HSE06 hybrid DFT run on Br4 Co1 Tl1 (P-1) finished: computed electronic band gap = 0.4 eV